Calculated properties

formula  symmetry  theory  result
Na2TiCl6  R-3  r2SCAN+rVV10  electron mass (in the ab plane) 7.3 m_e; electron mass (along c) 15 m_e
Mo2TlCsO8  P-3m1  DFT-r2SCAN  electron mass (in the ab plane) 5.9 m_e